Q: What does r²SCAN give for Rh2Ir7Pt intermetallic [P-1]?
A: The real permittivity ε′ at 633 nm is -26 and the ε_2 at 633 nm is 36.

Task: estimate the r²SCAN result for SrPdGa4 [Cmcm].
Answer: real permittivity ε′ at 633 nm -17 and ε_2 at 633 nm 23

Q: What does r2SCAN+rVV10 give for La6SiSe3S2 [C2/m]?
A: The real permittivity ε′ at 633 nm is 0.97 and the ε_2 at 633 nm is 4.7.

Q: What does r2SCAN+rVV10 give for CsNa2Te2 [P21/m]?
A: The real permittivity ε′ at 633 nm is 4.6 and the ε_2 at 633 nm is 0.25.